Calculated properties

MoNi2Cu (space group P4/mmm, no. 123); r2SCAN meta-GGA; resistivity times mean free path, ρλ (along c): 9.211 10⁻¹⁶ Ω m²